Calculated properties

Compound	Space group	Functional	Energy above hull [meV/atom]	Cohesive energy [eV/atom]	States at Fermi level [per eV per atom]	Unenhanced Sommerfeld coefficient [mJ/(mol K²)]	Density [g/cm³]	Formation energy with spin-orbit coupling [eV/atom]
Ta4NbV	C2/m	r2SCAN	49	7.15	1.09	15.42	13.77	0.003
FeRuIrAl	F-43m	r2SCAN	8	5.97	0.42	3.92	11.73	-0.548